DFT results

* C2 Mn6 Ni1 Zn1 (Fm-3m): r2SCAN meta-GGA magnetic moment 19.77 μB per formula unit
* Al1 Co1 Hf1 Ir1 (I-4m2): BLYP (remark: another spin order may be lower) magnetic moment 0.99 μB per formula unit